Calculated properties

When Ga$_4$Nb$_5$ (space group P6$_3$/mcm) is calculated with a learned potential, Reuss's bound at 300 K, on a structure that the potential relaxed and DFT didn't, the Reuss bulk modulus at 300 K by a learned potential is 164.7 GPa.
We ran a learned potential, Reuss's bound at 300 K, on a structure that the potential relaxed and DFT didn't on Cu$_2$MgPr (space group P6$_3$/mmc) and found that its Reuss bulk modulus at 300 K by a learned potential is 63.4 GPa.
When Pb$_4$Hg$_3$ (space group I$\bar{4}$3d) is calculated with a learned potential, Reuss's bound at 300 K, on a structure that the potential relaxed and DFT didn't, the Reuss bulk modulus at 300 K by a learned potential is 43.6 GPa.
We ran a learned potential, Reuss's bound at 300 K, on a structure that the potential relaxed and DFT didn't on IrZr$_3$Te$_3$ (space group P6$_3$/m) and found that its Reuss bulk modulus at 300 K by a learned potential is 45 GPa.
We ran PET-OMat, Reuss's bound at 300 K, on a structure that the potential relaxed and DFT didn't on LaRhSi2B (space group I4mm) and found that its Reuss bulk modulus at 300 K by a learned potential is 116.2 GPa.
When Sm2AlGe2 (space group Immm) is calculated with PET-OMat, Reuss's bound at 300 K, on a structure that the potential relaxed and DFT didn't, the Reuss bulk modulus at 300 K by a learned potential is 68.5 GPa.
We ran a learned potential, Reuss's bound at 300 K, on a structure that the potential relaxed and DFT didn't on Pd$_3$Ca$_2$Ge$_4$ (space group Cmcm) and found that its Reuss bulk modulus at 300 K by a learned potential is 82.5 GPa.
We ran PET-MAD, Reuss's bound at 300 K (on a structure that the potential relaxed and DFT didn't) on HfTi2C (space group Cmmm) and found that its Reuss bulk modulus at 300 K by a learned potential is 132 GPa.
We ran PET-OMAD, Reuss's bound at 300 K (on a structure that the potential relaxed and DFT didn't) on AlTlLi$_2$S$_4$ (space group I$\bar{4}$2m) and found that its Reuss bulk modulus at 300 K by a learned potential is 41 GPa.
We ran a learned potential, Reuss's bound at 300 K, on a structure that the potential relaxed and DFT didn't on Al$_{11}$Mo (space group P$\bar{3}$1m) and found that its Reuss bulk modulus at 300 K by a learned potential is 91.1 GPa.
We ran PET-OMAD, Reuss's bound at 300 K (on a structure that the potential relaxed and DFT didn't) on AlNbRu$_2$ (space group Fm$\bar{3}$m) and found that its Reuss bulk modulus at 300 K by a learned potential is 224 GPa.